Rh3PdB2 (space group Pm) by DFT (r2SCAN) => ΔE_hull 32 meV per atom, atomization energy per atom 5.77 eV per atom, DOS at the Fermi level 0.71 per eV per atom, bare electronic specific heat coefficient γ 10.02 mJ/(mol K²), mass density 9.99 g cm⁻³
SrCaPu2Te4 (space group P2/m) by r2SCAN+rVV10 => ΔE_hull 32 meV per atom, atomization energy per atom 4.38 eV per atom, DOS at the Fermi level 0.54 per eV per atom, bare electronic specific heat coefficient γ 10.08 mJ/(mol K²), mass density 7.05 g cm⁻³, E_form (SOC) -1.629 eV per atom
LuCd3 (space group Cmcm) by DFT (r2SCAN) => ΔE_hull 0.0 meV per atom, atomization energy per atom 2.14 eV per atom, DOS at the Fermi level 0.38 per eV per atom, bare electronic specific heat coefficient γ 3.56 mJ/(mol K²), mass density 9.47 g cm⁻³
ScNi4P3 (space group P4/mmm) by DFT (r2SCAN) => ΔE_hull 22 meV per atom, atomization energy per atom 4.93 eV per atom, DOS at the Fermi level 0.55 per eV per atom, bare electronic specific heat coefficient γ 10.32 mJ/(mol K²), mass density 6.21 g cm⁻³
La5GeTe4 (space group I4/m) by r2SCAN+rVV10 => ΔE_hull 7 meV per atom, atomization energy per atom 5.26 eV per atom, DOS at the Fermi level 0.53 per eV per atom, bare electronic specific heat coefficient γ 12.5 mJ/(mol K²), mass density 6.39 g cm⁻³, E_form (SOC) -1.730 eV per atom
Sc6TiIn5 (space group Cmmm) by DFT (r2SCAN) => ΔE_hull 3 meV per atom, atomization energy per atom 3.89 eV per atom, DOS at the Fermi level 0.56 per eV per atom, bare electronic specific heat coefficient γ 16.0 mJ/(mol K²), mass density 5.57 g cm⁻³
Ta2W (space group Cmcm) by DFT (r2SCAN) => ΔE_hull 0.0 meV per atom, atomization energy per atom 8.04 eV per atom, DOS at the Fermi level 0.82 per eV per atom, bare electronic specific heat coefficient γ 5.76 mJ/(mol K²), mass density 17.54 g cm⁻³, E_form (SOC) -0.075 eV per atom
WNi3Zn2 (space group P4/mmm) by DFT (r2SCAN) => ΔE_hull 40 meV per atom, atomization energy per atom 4.29 eV per atom, DOS at the Fermi level 0.49 per eV per atom, bare electronic specific heat coefficient γ 6.96 mJ/(mol K²), mass density 11.25 g cm⁻³, E_form (SOC) -0.141 eV per atom
Pd6SnBi (space group P4/mmm) by DFT (r2SCAN) => ΔE_hull 10 meV per atom, atomization energy per atom 4.13 eV per atom, DOS at the Fermi level 0.38 per eV per atom, bare electronic specific heat coefficient γ 7.20 mJ/(mol K²), mass density 12.05 g cm⁻³, E_form (SOC) -0.330 eV per atom
Zr3RhPt2Zn3 (space group P-62m) by DFT (r2SCAN) => ΔE_hull 34 meV per atom, atomization energy per atom 5.07 eV per atom, DOS at the Fermi level 0.62 per eV per atom, bare electronic specific heat coefficient γ 13.14 mJ/(mol K²), mass density 10.4 g cm⁻³, E_form (SOC) -0.821 eV per atom
MnPaNSe2 (space group P4/nmm) by DFT (r2SCAN) => ΔE_hull 30 meV per atom, atomization energy per atom 5.45 eV per atom, DOS at the Fermi level 0.14 per eV per atom, bare electronic specific heat coefficient γ 1.70 mJ/(mol K²), mass density 7.85 g cm⁻³, E_form (SOC) -1.570 eV per atom
EuAg4Sb2 (space group R-3m) by DFT (r2SCAN) => ΔE_hull 4 meV per atom, atomization energy per atom 3.05 eV per atom, DOS at the Fermi level 0.24 per eV per atom, bare electronic specific heat coefficient γ 3.99 mJ/(mol K²), mass density 8.62 g cm⁻³, E_form (SOC) -0.366 eV per atom
Sc3AgGa2 (space group P-3m1) by DFT (r2SCAN) => ΔE_hull 28 meV per atom, atomization energy per atom 3.98 eV per atom, DOS at the Fermi level 0.61 per eV per atom, bare electronic specific heat coefficient γ 8.64 mJ/(mol K²), mass density 5.52 g cm⁻³
NbCuSi (space group P4/nmm) by DFT (r2SCAN) => ΔE_hull 0.0 meV per atom, atomization energy per atom 5.52 eV per atom, DOS at the Fermi level 0.15 per eV per atom, bare electronic specific heat coefficient γ 1.05 mJ/(mol K²), mass density 7.33 g cm⁻³
MnSn4 (space group I4/mmm) by DFT (r2SCAN) => ΔE_hull 70 meV per atom, atomization energy per atom 3.21 eV per atom, DOS at the Fermi level 0.40 per eV per atom, bare electronic specific heat coefficient γ 4.75 mJ/(mol K²), mass density 6.87 g cm⁻³, E_form (SOC) 0.051 eV per atom
Ti6FeRu (space group I4/mmm) by DFT (r2SCAN) => ΔE_hull 63 meV per atom, atomization energy per atom 5.09 eV per atom, DOS at the Fermi level 1.02 per eV per atom, bare electronic specific heat coefficient γ 19.20 mJ/(mol K²), mass density 5.97 g cm⁻³
Ca2La3Bi3 (space group P6_3/mcm) by r2SCAN+rVV10 => ΔE_hull 56 meV per atom, atomization energy per atom 4.07 eV per atom, DOS at the Fermi level 0.36 per eV per atom, bare electronic specific heat coefficient γ 6.88 mJ/(mol K²), mass density 7.06 g cm⁻³, E_form (SOC) -0.956 eV per atom
La2MnGe3 (space group Pmm2) by DFT (r2SCAN) => ΔE_hull 68 meV per atom, atomization energy per atom 4.51 eV per atom, DOS at the Fermi level 0.48 per eV per atom, bare electronic specific heat coefficient γ 6.78 mJ/(mol K²), mass density 6.42 g cm⁻³
La6PtIn3 (space group Pnnm) by DFT (r2SCAN) => ΔE_hull 74 meV per atom, atomization energy per atom 4.27 eV per atom, DOS at the Fermi level 0.89 per eV per atom, bare electronic specific heat coefficient γ 20.9 mJ/(mol K²), mass density 7.16 g cm⁻³, E_form (SOC) -0.625 eV per atom
Sr6P3O2 (space group I4/mmm) by r2SCAN+rVV10 => ΔE_hull 92 meV per atom, atomization energy per atom 4.39 eV per atom, DOS at the Fermi level 0.51 per eV per atom, bare electronic specific heat coefficient γ 13.2 mJ/(mol K²), mass density 3.82 g cm⁻³
Hf2ZrNi2Pd2P4 (space group Pm) by DFT (r2SCAN) => ΔE_hull 46 meV per atom, atomization energy per atom 5.54 eV per atom, DOS at the Fermi level 0.17 per eV per atom, bare electronic specific heat coefficient γ 4.4 mJ/(mol K²), mass density 8.74 g cm⁻³, E_form (SOC) -1.036 eV per atom
ScPtCuAu (space group I-4m2) by DFT (r2SCAN) => ΔE_hull 87 meV per atom, atomization energy per atom 4.97 eV per atom, DOS at the Fermi level 0.36 per eV per atom, bare electronic specific heat coefficient γ 3.36 mJ/(mol K²), mass density 13.18 g cm⁻³, E_form (SOC) -0.719 eV per atom
L21 NdAg2In by DFT (r2SCAN) => ΔE_hull 0.0 meV per atom, DOS at the Fermi level 0.32 per eV per atom, bare electronic specific heat coefficient γ 3.04 mJ/(mol K²), mass density 8.86 g cm⁻³
Pd2Ag5Al (space group Pbam) by DFT (r2SCAN) => ΔE_hull 100 meV per atom, atomization energy per atom 3.48 eV per atom, DOS at the Fermi level 0.30 per eV per atom, bare electronic specific heat coefficient γ 5.68 mJ/(mol K²), mass density 9.95 g cm⁻³